compound; space group; method; result
ordered Cs₂.₅K₀.₅As; P6̄m2, No. 187; PBEsol; "unit cell volume 355.8 Å³; number of atoms in the cell 8; volume per atom 44.47 Å³"
Li₅PO₅; C2/m, No. 12; HSE06; unit cell volume (22 atoms) 174.4 Å³
dialuminum trisulfide; R3̄, No. 148; r2SCAN+rVV10; "unit cell volume (hexagonal axes, Z = 6) 525.0 Å³; volume per atom 17.50 Å³"
HoThAl₆; P6̄m2, No. 187; r2SCAN; unit cell volume (8 atoms) 162.6 Å³